Ca₂ZnN₂ (#139)
functional: DFT (r2SCAN)
slope of Eg(T) at T = 300 K: -0.19 meV/K
zero-point renormalisation (ZPR) of Eg: -192 meV
total bandgap shift (zero-point + thermal) at 300 K: -217 meV
Eg(300 K) − Eg(0 K): -25 meV
⟨ε∞⟩: 5.70

SrMg₂(PO₄)₂ (#147)
functional: DFT (r2SCAN)
slope of Eg(T) at T = 300 K: -1.85 meV/K
zero-point renormalisation (ZPR) of Eg: -883 meV
total bandgap shift (zero-point + thermal) at 300 K: -1247 meV
Eg(300 K) − Eg(0 K): -364 meV
⟨ε∞⟩: 2.40